Simulation summary

Formula; Symmetry; Case; Theory; Energy relative to the C2 ordering [meV/atom]
Ag2Al2STe3; P1; P1 order with 50% unlike pairs; GGA-PBEsol; 0.001